At the PET-MAD-S 1.6 (machine-learned potential) level, Co2RhNi3Mg6 (Immm) (+1% biaxial strain in the (001) plane) shows a lowest optical phonon at the zone centre (negative if imaginary) of 66.89 cm⁻¹. At the HSE06 level, SnSiC (P-3m1) (+1.5% uniaxial strain parallel to [1-100]) shows a lowest optical phonon at the zone centre (negative if imaginary) of 79.23 cm⁻¹.